Simulation summary

rev-vdW-DF2 run on Sb4O2S2TeSe [#1] finished: cell volume (10 atoms) = 237.1 Å³
r²SCAN run on LiSi [#88] finished: volume of the unit cell (Z = 16) = 497.9 Å³
PET-OMat-S+D3(BJ) (machine-learned potential) run on ordered Cs0.5Rb0.5PbI3 [#123] finished: unit cell volume = 496.6 Å³, number of atoms in the cell = 10
r2SCAN+rVV10 run on LiScIn2Br6 [#14] finished: cell volume = 573.0 Å³, number of atoms in the cell = 20, volume per atom = 28.65 Å³
SevenNet-0 (machine-learned potential) run on CaCu2ZrS4 [#7] finished: unit cell volume (16 atoms) = 305.8 Å³, volume per atom = 19.11 Å³
r2SCAN+rVV10 run on NaPtSc6I12 [#148] finished: volume of the conventional unit cell (hexagonal axes, Z = 3) = 1991 Å³
r²SCAN run on SnPb2S3 [P-3m1] finished: cell volume V (6 atoms) = 155.8 Å³
r²SCAN run on NiAuB [Pmmm] finished: unit cell volume (12 atoms) = 134.5 Å³
PET-OMat-S+D3(BJ) (machine-learned potential) run on Bi2STeI2 [#6] finished: unit cell volume (6 atoms) = 212.4 Å³, volume per atom = 35.41 Å³
r²SCAN run on Cs2KPd3F12 [#5] finished: unit cell volume = 626.4 Å³, number of formula units Z = 2
r2SCAN+rVV10 run on MnGa [#198] finished: unit cell volume = 114.3 Å³, number of formula units Z = 4, volume per atom = 14.29 Å³
PBE+D3(BJ) run on TaAs2 [#139] finished: unit cell volume = 97.71 Å³, number of formula units Z = 2
rVV10 run on P8SeS3 [P1] finished: unit cell volume = 275.7 Å³, number of formula units Z = 1
r2SCAN+rVV10 run on CaZrP [#129] finished: volume of the unit cell (Z = 2) = 131.7 Å³, volume per atom = 21.95 Å³
HSE06 run on TiTaSbO6 [#2] finished: cell volume V = 220.7 Å³, number of atoms in the cell = 18
r²SCAN run on CaNb6Sn6 [#191] finished: cell volume V = 282.1 Å³, number of atoms in the cell = 13, volume per atom = 21.70 Å³